Simulation summary

r2SCAN meta-GGA gives Sc3AlO6 (R-3) an electron Fröhlich coupling constant α of 3.86, a large-polaron binding energy E_p (electrons) of 365.5 meV, a dimensionless Fröhlich parameter α (holes) of 3.63, a hole Fröhlich polaron binding energy E_pol of 342.3 meV and a high-frequency relative permittivity used in polaron modelling of 4.01.